Calculated properties

(101)-oriented ThZn$_{12}$ surface (I4/mmm); r2SCAN (remark: on the first side of (101), next to Th and Zn); barrier to splitting adsorbed H2 in r2SCAN: 0.48 eV; barrier to splitting gaseous H2 in r2SCAN: 0.251 eV; energy of H2's fragments side by side in r2SCAN: -0.40 eV; transition-state energy for splitting H2 in r2SCAN: 0.25 eV
(10$\bar{1}$0)-oriented TbMgGa surface (P$\bar{6}$2m); r2SCAN (remark: on the TbMgGa side of (10−10), next to Ga and Tb); barrier to splitting adsorbed H2 in r2SCAN: 0.07 eV; transition-state energy for splitting H2 in r2SCAN: -0.23 eV